1. magnesium scandium hafnium oxide (MgSc2HfO6) (R3, rhombohedral), neutral Sc self-interstitial (Sc_i), 40-atom cell: PBEsol0 calculated widest gap near the Fermi level 4.917 eV, calculated gap between filled and empty levels 0.000 eV, net spin moment of the cell 1 μB, largest spin moment on one atom 0.163 μB
2. calcium cadmium phosphide (Ca2CdP2) (Cmc21, orthorhombic): r2SCAN shifted to the HSE06 gap calculated onset above band gap 0.23 eV, onset of direct absorption at 10 per μm 2.70 eV, direct absorption at 589 nm 0.079 per μm, efficiency of an ideal solar cell 0.5 μm thick by direct absorption 16.1 %
3. barium vanadium oxide (BaV3O8) (P21/m, monoclinic): DFT-r2SCAN bulk modulus 73 GPa
4. Ca(VO)2(PO4)2·4H2O (P1, triclinic): r2SCAN+U electron mass (at 5° from b) 8.4 m_e, electron mass (at 5° from a) 10 m_e
5. FrSc(SeO4)2 (P-3): DFT-r2SCAN distance to the next valence band 0.00 eV
6. thallium rhenium fluoride (TlReF6) (R-3m, rhombohedral): r2SCAN shifted to the HSE06 gap refractive index at 589 nm (across c) 0.84, refractive index at 589 nm (along c) 1.44
7. magnesium mercury selenide (MgHgSe2) (P3m1, trigonal), Hg self-interstitial (Hg_i), in the growth that favours it most: r2SCAN+rVV10 with HSE06 band edges (remark: further charges may be stable) formation energy with Fermi level in mid gap 0.91 eV
8. gallium chromium titanium oxide (GaCrTiO6) (P42nm, tetragonal): r2SCAN+U Curie temperature 31 K, mean field temperature 42 K, Curie Weiss temperature 42 K, magnon bandwidth 44 meV, spin wave stiffness 78 meV Å², exchange stiffness 0.35 pJ/m
9. A-site-ordered perovskite BaLaCo2O6 (P4/mmm, tetragonal): DFT-PBEsol electron phonon coupling lambda (carriers by spin, minority) 0.80, transport electron phonon coupling (carriers by spin, minority) 0.90
10. lead indium bromide (Pb5InBr11) (C2/m, monoclinic): r2SCAN+rVV10 electrons per atom (filled shells, Br 4p) 5.4, band centre from the valence band top (filled shells, Br 4p) -1.65 eV
11. intermetallic MgTi2Ga2 (P4/mbm, tetragonal): DFT-r2SCAN shear modulus 76.3 GPa, Young's modulus 184 GPa, Poisson ratio 0.21, density 5.12 g/cm³, hydrostatic bulk modulus 105 GPa, universal anisotropy index 0.98
12. hexagonal ZnS (10-10) [4H polytype] on orthorhombic Au2O3 (100): r2SCAN+rVV10 with HSE06 band edges valence offset (film less substrate) 0.177 eV, conduction offset (film less substrate) 1.12 eV
13. trirutile-type NiTa2O6, at 600 K: r2SCAN+U lattice thermal conductivity (a) 3.2 W/(m K), lattice thermal conductivity (b) 3.2 W/(m K), lattice thermal conductivity (c) 3.1 W/(m K)
14. CsUZrTe5 (Pmma): r2SCAN+rVV10 mean Bader charge (Cs) 0.79 e, mean Bader charge (U) 1.71 e, mean Bader charge (Zr) 1.60 e, mean Bader charge (Te) -0.82 e
15. zirconium nickel arsenide (Zr2Ni2As3) (C2/m, monoclinic): DFT-r2SCAN reflectance (450 nm) 45 %, reflectance (550 nm) 47 %, reflectance (633 nm) 49 %, reflectance (650 nm) 49 %
16. strontium calcium fluoride (SrCaF4) (R-3m, rhombohedral), La-for-Ca substitution (LaCa): r2SCAN with HSE06 band edges (remark: further charges may be stable) unpaired electrons (charge +1) 0.00, unpaired electrons (charge 0) 1
17. HAsTeO5 (P21/c, monoclinic): r2SCAN+rVV10 mean Bader charge (H) 0.67 e, mean Bader charge (As) 2.85 e, mean Bader charge (Te) 2.55 e, mean Bader charge (O) -1.21 e
18. ZrO2 (P42/nmc), Pd on Zr's site, in the growth that favours it most: r2SCAN with HSE06 band edges formation energy with Fermi level in mid gap 2.21 eV
19. intermetallic Sr2Pd3CuAl4 (P-4m2, tetragonal): DFT-r2SCAN wavelength (dip in reflectance) 650 nm, reflectance (dip in reflectance) 71 %
20. Pm-3m SrHg(110) on Pm-3m NiAl(110): r2SCAN+rVV10 work of separation 1.89 J/m², shortest distance across 2.83 Å, contact potential -2.11 eV
21. BaRh(PO4)2 (C2/m): DFT-HSE06 calculated least direct gap 1.22 eV
22. calcium iron rhodium carbide (CaFeRhC2) (I-4m2, tetragonal): DFT-r2SCAN log moment slope with log volume 3.07, hydrostatic bulk modulus 104 GPa
23. HRhS2 (Pmn21, orthorhombic), -2% biaxial strain in the (010) plane: r2SCAN+D3(BJ) volume 15.4 Å³/atom
24. SnCO3 (Pnma, orthorhombic): r2SCAN+rVV10 nearest neighbours (C–O) 1.28 Å, nearest neighbours (Sn–O) 2.22 Å